HSE predicts that LaU2O6 (P21) has a maximum magnitude of the atomic-sphere moment μ(U) of 1.62 Bohr magnetons.
HSE gives W<sub>2</sub>NCl<sub>8</sub> (P-1) a maximum magnitude of the atomic-sphere moment μ(W) of 0.22 Bohr magnetons and a maximum magnitude of the atomic-sphere moment μ(N) of 0.14 Bohr magnetons.
HSE predicts that Rb<sub>3</sub>CuF<sub>5</sub> (P4/mbm) has a maximum magnitude of the atomic-sphere moment μ(Cu) of 0.78 Bohr magnetons.
HSE predicts that KCa2MnCl8 (P2/m) has a maximum magnitude of the atomic-sphere moment μ(Mn) of 3.75 Bohr magnetons.
HSE predicts that RbCoFeF<sub>6</sub> (P-1) has a maximum magnitude of the atomic-sphere moment μ(Fe) of 4.10 Bohr magnetons, a maximum magnitude of the atomic-sphere moment μ(Co) of 2.63 Bohr magnetons and a maximum magnitude of the atomic-sphere moment μ(F) of 0.12 Bohr magnetons.
HSE gives Na<sub>2</sub>AgZnF<sub>8</sub> (P-1) a maximum magnitude of the atomic-sphere moment μ(Zn) of 0.31 Bohr magnetons and a maximum magnitude of the atomic-sphere moment μ(F) of 0.18 Bohr magnetons.
HSE predicts that K<sub>2</sub>RuO<sub>4</sub> (potassium ruthenate(VI)) (Pnma) has a maximum magnitude of the atomic-sphere moment μ(Ru) of 0.82 Bohr magnetons and a maximum magnitude of the atomic-sphere moment μ(O) of 0.18 Bohr magnetons.
HSE predicts that BaSbF<sub>6</sub> (C2/m) has a maximum magnitude of the atomic-sphere moment μ(Sb) of 0.18 Bohr magnetons.
HSE gives CaTi<sub>4</sub>Se<sub>8</sub> (R-3m) a maximum magnitude of the atomic-sphere moment μ(Ti) of 0.78 Bohr magnetons.
HSE predicts that PbMn<sub>2</sub>F<sub>8</sub> (I-42m) has a maximum magnitude of the atomic-sphere moment μ(Mn) of 3.28 Bohr magnetons.
HSE predicts that MgCr<sub>3</sub>(SO<sub>4</sub>)<sub>6</sub> (R3) has a maximum magnitude of the atomic-sphere moment μ(Cr) of 2.46 Bohr magnetons.
HSE gives RbFeAs2O7 (P-1) a maximum magnitude of the atomic-sphere moment μ(Fe) of 4.10 Bohr magnetons.